First-principles data

CaPdSi (P21/c) by HSE -> unit cell volume 235.6 Å³, number of formula units Z 4
YTiBr6 (Fm-3m, cubic) by GGA-PBEsol -> cell volume V (Z = 4) 1179 Å³
SrPtZnGa2 (I-4m2, tetragonal) by r²SCAN -> unit cell volume (10 atoms) 200.2 Å³
Rb3Ba2W2O8(AsO4) (P21) by r2SCAN0 -> unit cell volume 834.4 Å³, number of formula units Z 2